Computed values

Within hybrid DFT (HSE06), NaGaGeSe4 [I-4] is found to have a calculated Eg of 2.97 eV.